First-principles data

formula, symmetry, case, theory, remark, result
stannite-type Cu2FeGeSe4, -, -, r²SCAN, -, mean local plus induced spin moment per Fe atom 4 μ_B
Na2BiInI6, R3, -, r2SCAN+rVV10, -, I 5p electron count per atom (filled states) 5.4; I 5p-band center vs. VBM (occupied states) -2.32 eV
B1 zinc(II) oxide, -, -, r²SCAN, -, Zn 3d electron count per atom (filled states) 9.9; Zn 3d-band center vs. VBM (occupied states) -4.82 eV; O 2p electron count per atom (filled states) 5.4; O 2p-band center vs. VBM (occupied states) -3.09 eV
Mg2 O8 P2 Sr1, "R-3, rhombohedral", -, GGA-PBEsol, -, minimum optical phonon frequency ω_min at the Γ point (imaginary modes negative) 73.83 cm⁻¹; mean high-frequency relative permittivity 2.929; static refractive index n(0) averaged over directions 1.711; ne − no -0.002
In2 Rh1 Zr1, "I4/mmm, tetragonal", -, r²SCAN, -, K0 112 GPa
Au2 Br4 Zn1, "I-42m, tetragonal", -, HSE06, -, "calculated smallest direct gap 1.89 eV; calculated band gap with SOC 1.78 eV; calculated direct gap Eg,dir with spin-orbit coupling included 1.78 eV"
Ag2 Ge1 Hg1 S3 Te1, "Cm, monoclinic", -, r2SCAN+rVV10 shifted to the HSE06 gap, -, index of refraction for b-polarized light (589 nm) 2.87; refractive index at 589 nm at 55° to the c axis 3.21; principal refractive index at 589 nm (21° from a) 3.26
monolayer gallium germanium telluride stacked on monolayer GeBi2Te4, -, -, r2SCAN+rVV10, -, Eb 13.9 meV Å⁻²; van der Waals gap 3.72 Å; dipole-induced potential step at the interface -0.0917 eV
Au6 Cu1 Sb1, "P4/mmm, tetragonal", -, r²SCAN, -, product of resistivity and electron mean free path along the least favourable axis 12.8 ×10⁻¹⁶ Ω m²
ordered BeTe0.75Se0.25, "P-43m, cubic", "temperature: 300, mass of: Se, mass: 127.6", "Boltzmann equation in r2SCAN, with Se's mass set to 127.6", -, "coherence fraction κC/(κP + κC) at 300 K from r2SCAN BTE calculations with one element's mass modified 0.82 %; four-phonon contribution to the total scattering rate of heat-carrying phonons at 300 K with one element's mass modified (BTE, r2SCAN) 6.3 %; Λ50 at 300 K (phonon BTE, r2SCAN, mass of one element changed) 109.8 nm; lattice thermal conductivity along the a axis at 300 K from the Boltzmann transport equation in r2SCAN with the atomic mass of one element changed 49.06 W m⁻¹ K⁻¹; b-direction κph at 300 K from the Peierls–Boltzmann equation at the r²SCAN level, with one element assigned a different atomic mass 49.06 W m⁻¹ K⁻¹; c-axis lattice thermal conductivity at 300 K from the Boltzmann transport equation in r2SCAN with the atomic mass of one element altered 49.06 W m⁻¹ K⁻¹"
strontium pyrotantalate, "C2/m, monoclinic", "substitutional chlorine impurity at the oxygen site (3-fold site), 1 in 21", HSE06, -, lattice parameter a 6.746 Å; b-axis lattice constant 10.56 Å; c lattice constant 5.653 Å; d_avg (doped site to nearest atom) 2.623 Å; relative change in mean atomic volume 0.354 %
Al2 La3 Zn9, "Immm, orthorhombic", -, r²SCAN, -, spectral width of the hyperbolic regime 0.00 eV; average interband ε₂ between 800 and 2500 nm 46
Li2PtAu5, I4/mmm, -, r²SCAN, -, calculated band gap with SOC 0.00 eV
As1 Au2 Ba2 Sn1, "P-6m2, hexagonal", recoil-free γ-ray resonance absorption by tin-119, r²SCAN, -, Sn isomer shift relative to CaSnO3 or SnO2 1.89 mm/s; quadrupolar splitting for Sn 0.75 mm/s; principal EFG component Vzz at the Sn site -9.07 ×10²¹ V/m²; EFG asymmetry (Sn) 0.00
P3 Pd6 Y2, "P31m, trigonal", "neutral yttrium-on-palladium antisite (3-fold site), 33-atom cell, from the pure elements", HSE06, doubtful: it includes the strain energy of another functional's geometry, formation enthalpy -0.05 eV
Ag1 Br6 Na2 Pm1, "R3, rhombohedral", -, r2SCAN+rVV10, -, minimum Ag–Br interatomic distance 2.80 Å; minimum Pm–Br interatomic distance 2.85 Å; minimum Na–Br interatomic distance 2.87 Å
At1 Ba1 Li1 O6 Sr1, "F-43m, cubic", -, PET-MAD-S 1.6 (machine-learned potential), -, K0 86 GPa
Al1 Co1 Fe6, "P4/mmm, tetragonal", -, r²SCAN, -, maximum local moment m_max 2.80 μ_B; μ_0M_s 2.16 T; absolute DOS spin polarization at EF 23 %; energy gain of the FM state over the most stable alternative spin configuration 165 meV per magnetic atom
Ba1 Ir1 O5 Sr2, "Immm, orthorhombic", -, HSE06, -, calculated VBM–CBM gap 1.34 eV
Au5 Hf1 Zn4, "P4/mmm, tetragonal", -1% biaxial strain in the (001) plane, MACE-MPA-0 (machine-learned potential), -, atomic volume 16.8 A^3/atom
Au1 Hf1 N1 Zr1, "Cmcm, orthorhombic", -, r²SCAN, -, Hf 5d electron count per atom (filled states) 2.7; occupied Hf 5d band center relative to the Fermi level -3.25 eV; Zr 4d electron count per atom (filled states) 2.9; occupied Zr 4d band center relative to the Fermi level -2.72 eV; Au 5d electron count per atom (filled states) 9.5; occupied Au 5d band center relative to the Fermi level -5.04 eV
Mg1 Pt5, "Cmmm, orthorhombic", compare: elements, LDA, -, volume in the local-density approximation 14.65 A^3/atom; energy of formation ΔEf (DFT-LDA) -0.415 eV per atom
VMo2N3, R32, -, PET-MAD-S 1.6 (machine-learned potential), -, minimum optical phonon frequency ω_min at the Γ point (imaginary modes negative) 219.6 cm⁻¹
orthorhombic YFO, -, -, "PBEsol+U, on the crystal relaxed again in that, with a U of 3.5 eV on Fe", the highest of several in any direction, zone-center LO phonon frequency 627 cm⁻¹